ordered Rb0.375K0.625Br (#166); r2SCAN+rVV10; nearest-neighbour K–Br distance 3.27 Å; nearest-neighbour Rb–Br distance 3.39 Å
Ag2 S1 Se4 Sr2 Zr1 (#8); SevenNet-0+D3(BJ) (machine-learned potential); bulk modulus B 55 GPa
C4H10N2O4 (#19), external pressure of 4 GPa; rVV10; lowest q = 0 optical phonon frequency ν_opt (minus sign if imaginary) 54.09 cm⁻¹
C3 N1 Sc5 (#186); DFT-r2SCAN (remark: doubtful: the gap is so narrow that the bands may be inverted); effective mass of electrons 0.98 mₑ
Cs1 F6 Li1 Zr1 (#149), -1.5% biaxial strain parallel to (0001); revTPSS; orientationally averaged effective hole mass (harmonic average) 2.503 mₑ
BiSbAs (C2/m); r2SCAN+rVV10; Sb quadrupolar coupling constant CQ (absolute value) 86.4 MHz; Sb NQR frequency ν_NQR (highest line) 23.0 MHz; electric field gradient Vzz at As 6.70 ×10²¹ V/m²; arsenic electric field gradient (EFG) asymmetry parameter 0.84; As quadrupolar coupling constant CQ (absolute value) 50.4 MHz; As NQR frequency ν_NQR (highest line) 28.0 MHz
Bi2PdO4 (I4cm); DFT-r2SCAN; density of states at the Fermi level 0.14 per eV per atom
Na3BiO(OH)4·2H2O (#2); r2SCAN+rVV10; ratio of bulk modulus to shear modulus 2.18; longitudinal sound velocity 3.88 km/s; transverse sound velocity 2.07 km/s; mean sound velocity vm 2.31 km/s; θD 325 K; minimum lattice thermal conductivity κ_min 1.0 W/m-K
Ba1 F10 Te2 (#15), free carriers (electrons); HSE06+SOC; Seebeck coefficient S at T = 300 K and doping concentration 1e+18 cm⁻³ -599 μV K⁻¹; Seebeck coefficient S at T = 300 K and doping concentration 1e+19 cm⁻³ -402 μV K⁻¹; Seebeck coefficient S at T = 300 K and doping concentration 1e+20 cm⁻³ -210 μV K⁻¹; Seebeck coefficient S at T = 300 K and doping concentration 1e+21 cm⁻³ -51 μV K⁻¹
B4 Mo1 Sc1 (#55); DFT-r2SCAN; calculated density 5.17 g/cm^3; decomposition energy (negative if stable) 120 meV per atom; E_coh per atom 6.38 eV atom⁻¹
Bi5 Pt2 (#15); DFT-r2SCAN; average volume per atom 27.5 Å³ per atom
Mn1 Pt2 Se6 (#162), temperature: 300; Boltzmann equation in r2SCAN+rVV10 (remark: relaxed again to a c axis 9% shorter than its try's); mean relative phonon linewidth at 300 K (BTE, r2SCAN) 0.48 %; ratio of coherence conductivity κc to total lattice thermal conductivity κL at 300 K (BTE with the r2SCAN functional) 0.87 %
F1 O4 P1 Zr1 (#15), N incorporated on the O sublattice (N(O)), 8f site at (0.16, 0.01, 0.41), most favorable growth conditions for the defect; r2SCAN with HSE06 band edges; E_form (EF at midgap) 2.38 eV
Cu2InBSe4 (I-4), pair: B In; a learned potential; minimum ΔE_swap for one atom pair (MLIP energies and geometries, no DFT relaxation) 0.56 eV; machine-learned potential energy difference, lowest competing ordering minus the given structure, in cells relaxed by that potential and not by DFT (smallest cells, or any size if clearly below that structure) -2 meV per atom
1L Bi2Te3 in contact with Cd(10-10); r2SCAN+rVV10 with HSE06 band edges (remark: this method failed a lab check: a barrier's change between two contacts, against spectra); ΦBp 1.37 eV
At1 Hg2 Se1 (#5); r2SCAN+rVV10; nearest-neighbour Hg–Se distance 2.49 Å; nearest-neighbour Hg–At distance 2.89 Å
Ag1 In5 Te8 (#111); r2SCAN+rVV10; bulk modulus B 29 GPa
Mn2Fe4Ni (Imm2); DFT-r2SCAN; N(E) within ~0.4 eV of EF 0.703 states/eV per atom; spin polarization near EF -56.82 %; largest local spin magnetic moment μ_spin 3.646 Bohr magnetons
Ag1 Al1 Se3 Zn1 (#8), Cm ordering, 57% unlike pairs; GAM (remark: doubtful: it includes the strain energy of another functional's geometry); heat of formation -0.31 eV atom⁻¹
Al4 Pt4 Sr3 (#217); DFT-r2SCAN (remark: metallic, and in good metals electrons carry most of the heat); ratio of bulk modulus to shear modulus 3.63; longitudinal sound velocity 3.78 km/s; transverse sound velocity 1.70 km/s; mean sound velocity vm 1.92 km/s; θD 203 K; minimum lattice thermal conductivity κ_min 0.51 W/m-K
Fe1 Mn1 O8 P2 (#31); DFT-HSE06; computed smallest direct gap 3.05 eV
(10-14) Sc1 Sn2 Y1 Zn2 surface (#194), Zn-terminated, with Sn beneath; DFT-r2SCAN; WF 4.24 eV
CaCuGeO4·H2O (#14), T/K = 300; DFT-r2SCAN; lattice thermal conductivity 5.1 W/m-K; isotopically pure lattice thermal conductivity 5.2 W/m-K; phonon thermal conductivity κph in grains of size 100 nm 3.6 W/m-K; lattice thermal diffusivity (D_lat) 2.1 mm²/s; heat capacity at constant volume (Cv) 2.42 MJ/(m³ K); anharmonic phonon line width in % of frequency (heat-capacity-weighted average) 2.0
Cr2P5O16 (P2/c); DFT-r2SCAN; computed smallest direct gap 0.16 eV